| Formula | Symmetry | Case | Theory | Remark | Result |
|---|---|---|---|---|---|
| Fe$_3$Ni$_{12}$Rh | P4/mmm, No. 123 | - | r²SCAN+SOC | - | magnetocrystalline anisotropy constant -1.11 MJ/m³; MAE -0.081 meV per magnetic atom; spin magnetisation 1.26 T |
| monolayer ZrSe3 on Bi(01-12) | - | - | r²SCAN+rVV10 | the sheet didn't stay whole | energy per unit area to separate the interface into unrelaxed slabs 0.554 J/m^2; equilibrium interlayer distance d$_{eq}$ 3.42 angstrom; work function Φ of the contact 4.19 eV |
| GaTa4Te6Se2 | Imm2 | - | r²SCAN+rVV10 | the magnetic order is undecided | largest atomic magnetic moment 0.18 μB; magnetisation μ$_{0M}$ 0.03 T; energy change from FM to the most stable non-FM ordering 0.0 meV per magnetic atom |
| H$_8$As$_2$ClF | F$\bar{4}$3m, No. 216 | - | PET-MAD-S 1.6+D3(BJ) (machine-learned potential) | - | lowest ω$_{opt}$(Γ) (< 0 if imaginary) -115.3 1/cm |
| CaTiIr$_2$Ge | I$\bar{4}$m2, No. 119 | - | r2SCAN | - | 400–700 nm absorption cross section per volume of a sphere in water in the small-particle limit 12 μm²/μm³; 700–1350 nm absorption cross section per volume of a sphere in water in the small-particle limit 7.0 μm²/μm³ |
| KPuBr$_4$ | C2/m, No. 12 | - | r²SCAN+rVV10 | - | electron effective mass along b 2.5 m_e |
| ordered W$_{0.5}$Mo$_{0.5}$ | Cmme, No. 67 | - | r2SCAN | - | principal EFG component V$_{zz}$ at the W site -1.18 ×10²¹ V/m²; (V$_{xx}$ − V$_{yy}$)/V$_{zz}$ at the W site 0.35; principal EFG component V$_{zz}$ at the Mo site 0.38 ×10²¹ V/m²; (V$_{xx}$ − V$_{yy}$)/V$_{zz}$ at the Mo site 0.54; magnitude of the Mo quadrupole coupling constant 0.203 MHz; maximum molybdenum nuclear quadrupole resonance (NQR) frequency 0.058 MHz |
| Fr$_2$WF$_7$ | C2/c, No. 15 | - | r²SCAN+U | - | μ_W 0.46 μB |
| AgZn2GaSe4 | I-42m | Mg on Ga's site, in the growth that favours it most | r²SCAN with HSE06 band edges | further charges may be stable | defect formation energy at the valence band maximum (q = 0) 1.14 eV; defect formation energy at the valence band maximum (q = -1) 1.27 eV |
| Sc3HfZr2Ir6 | C2/m | - | PBEsol | - | K$_0$ 198 GPa |
| BaSrCrAmO$_6$ | C2/c, No. 15 | - | r²SCAN+U | - | electron effective mass m$_n$* (density of states) 11 m_e; effective density of states in the conduction band at room temperature 9.4e+20 per cm³; energy separation to the next conduction band of the same spin 0.00 eV; hole mass 3.0 m_e; hole density-of-states effective mass 6.8 m_e; effective valence band density of states (300 K) 4.4e+20 per cm³ |
| Sc2Ga3Si2 | C2/m | - | r2SCAN | - | density of states at the Fermi energy 0.27 per eV per atom |
| NbW4Mo5 | P4/mmm | - | r2SCAN | - | 4d-projected electron count per Nb site in the occupied bands 4.1; barycentre of the filled part of the Nb 4d band referenced to the Fermi energy -2.44 eV; 5d-projected electron count per W site in the occupied bands 4.8; barycentre of the filled part of the W 5d band referenced to the Fermi energy -3.04 eV; 4d-projected electron count per Mo site in the occupied bands 5.2; barycentre of the filled part of the Mo 4d band referenced to the Fermi energy -2.85 eV |
| NbV$_3$W | C2/m, No. 12 | - | r2SCAN | - | elastic tensor component C$_{11}$ 208 GPa; elastic tensor component C$_{12}$ 150 GPa; elastic tensor component C$_{13}$ 146 GPa; elastic tensor component C$_{22}$ 212 GPa; elastic tensor component C$_{23}$ 153 GPa; elastic tensor component C$_{33}$ 198 GPa |
| NaNiPaSe$_3$ | Cmcm, No. 63 | - | r²SCAN shifted to the HSE06 gap | - | calculated excess of the optical onset over the energy gap 0.10 eV; photon energy at which the direct absorption coefficient reaches 10 μm⁻¹ 1.84 eV; direct absorption coefficient at 589 nm 32 per μm; limiting efficiency of a 0.5-micrometre-thick solar cell based on the direct absorption spectrum 30.1 % |
| Na$_2$AgF$_4$ | P2$_1$/c, No. 14 | - | HSE06 | - | maximum magnitude of the atomic-sphere moment μ(Ag) 0.60 μB |
| Y$_2$WO$_6$ | P4$_2$/mnm, No. 136 | - | r²SCAN shifted to the HSE06 gap | - | n$_∞$ 2.09; high-frequency dielectric constant 4.35; real refractive index (589 nm) 2.15; optical anisotropy Δn in the long-wavelength limit 0.060; 589 nm birefringence 0.059; Abbe value 25 |
| CaCo$_2$SiC | Cmcm, No. 63 | - | r2SCAN | - | elastic tensor component C$_{44}$ 67.1 GPa; elastic tensor component C$_{55}$ 114 GPa; elastic tensor component C$_{66}$ 86.2 GPa |
| Na$_2$LiTlI$_4$ | Cmmm, No. 65 | +1% biaxial strain in (010), no Poisson relaxation | LDA | without LO-TO splitting | highest-frequency Γ mode without LO–TO splitting 204 1/cm |
| Ta$_2$CrZn | P4/mmm, No. 123 | - | MACE-MPA-0 (machine-learned potential) | - | G$_H$ 44.80 GPa; Young's modulus (Voigt–Reuss–Hill average) 121.2 GPa; C$_{11}$ 228.7 GPa; C$_{12}$ 121.1 GPa; C$_{13}$ 127.3 GPa; C$_{33}$ 125.0 GPa |
| LuRuGa$_2$ | P2$_1$/m, No. 11 | - | r2SCAN | - | average interband ε₂ between 800 and 2500 nm 31 |
| Pt$_3$Sb | P6$_3$/mmc, No. 194 | - | HSE06 | doubtful: it includes the strain energy of another functional's geometry | E$_{form}$ -0.24 eV atom⁻¹ |
| Be2Si2P3Bi | C2 | - | sX-LDA | - | electron effective mass m* 0.22 m_e |
| La$_5$Al$_2$Ge | I4/mcm, No. 140 | - | r2SCAN | - | principal EFG component V$_{zz}$ at the Al site -1.23 ×10²¹ V/m²; magnitude of the Al quadrupole coupling constant 4.35 MHz; maximum aluminum nuclear quadrupole resonance (NQR) frequency 1.29 MHz; principal EFG component V$_{zz}$ at the Ge site -7.63 ×10²¹ V/m²; (V$_{xx}$ − V$_{yy}$)/V$_{zz}$ at the Ge site 0.00 |